Computed values

At the DFT-r2SCAN level, NZP-type RbTi2(PO4)3 shows a unit cell volume (hexagonal axes, Z = 6) of 1423 Å³ and a volume per atom of 13.18 Å³.
According to DFT-r2SCAN, Ge4SSe2Te (No. 10) has a unit cell volume of 181.6 Å³, a number of formula units Z of 1 and a volume per atom of 22.70 Å³.
At the DFT-PBEsol level, SrPtCuGe2 (No. 119) shows a unit cell volume of 189.5 Å³ and a number of atoms in the cell of 10.
At the DFT-r2SCAN level, AgNi2Au2Sn (No. 44) shows a unit cell volume (12 atoms) of 198.4 Å³ and a volume per atom of 16.53 Å³.
At the PET-OMAD-S (machine-learned potential) level, HfMoSi (P-62m) shows a unit cell volume of 145.2 Å³ and a number of atoms in the cell of 9.
According to DFT-r2SCAN, InHgBi2As2 (No. 6) has a unit cell volume of 164.7 Å³, a number of formula units Z of 1 and a volume per atom of 27.45 Å³.
At the r2SCAN+rVV10 level, (NH4)2SeBr6 (Fm-3m) shows a unit cell volume (Z = 4) of 1124 Å³ and a volume per atom of 16.53 Å³.
According to r2SCAN+rVV10, CrPoI (No. 12) has a unit cell volume (Z = 4) of 370.3 Å³.
At the DFT-r2SCAN level, Ce3ThU2N6 (No. 12) shows a unit cell volume of 384.2 Å³, a number of atoms in the cell of 24 and a volume per atom of 16.01 Å³.
At the HISS level, Ti2MnIr2CuGa2 (No. 115) shows a unit cell volume (Z = 1) of 108.0 Å³.
According to PET-OMAD-S (machine-learned potential), TaNbAsP (No. 25) has a unit cell volume of 130.7 Å³, a number of formula units Z of 2 and a volume per atom of 16.33 Å³.
At the SevenNet-0 (machine-learned potential) level, LaInBi (I41md) (remark: doubtful: it relaxed to a cell whose proportions differ from the given one's by over 8%) shows a unit cell volume (Z = 4) of 407.5 Å³.
At the DFT-r2SCAN level, Tl2Cr2SnS6 (No. 162) shows a unit cell volume of 259.2 Å³ and a number of formula units Z of 1.
At the PBE+U level, Ni3VAsO8 (No. 12) shows a unit cell volume of 573.6 Å³ and a number of formula units Z of 4.
At the r2SCAN+U level, GaAl2CrO6 (Cm) shows a unit cell volume of 199.4 Å³, a number of formula units Z of 2 and a volume per atom of 9.970 Å³.
At the DFT-r2SCAN level, BaRh2 (No. 212) shows a unit cell volume of 301.6 Å³, a number of atoms in the cell of 12 and a volume per atom of 25.13 Å³.
According to HSE06+D3(BJ), joséite-B (Bi4Te2S) has a unit cell volume (hexagonal axes, Z = 3) of 638.6 Å³.
At the PET-OMat-S (machine-learned potential) level, Zr2NbMoN4 (No. 25) shows a unit cell volume of 90.04 Å³, a number of formula units Z of 1 and a volume per atom of 11.25 Å³.
At the revTPSS level, FeCo2B (No. 62) shows a unit cell volume (Z = 4) of 147.5 Å³.
At the r2SCAN+rVV10 level, In4(P2S6)3 (No. 14) shows a unit cell volume (Z = 2) of 1258 Å³.
At the PET-OMat-S (machine-learned potential) level, ZrTi3Si8 (No. 21) shows a unit cell volume of 355.9 Å³ and a number of formula units Z of 2.
According to DFT-PBEsol, Fe3N (P6322) has a unit cell volume of 77.38 Å³ and a number of formula units Z of 2.
At the DFT-PBEsol level, SnHgTeSe (No. 8) shows a unit cell volume (16 atoms) of 503.7 Å³.
According to DFT-r2SCAN, Rb2LiScBr6 (No. 225) has a unit cell volume (40 atoms) of 1234 Å³ and a volume per atom of 30.86 Å³.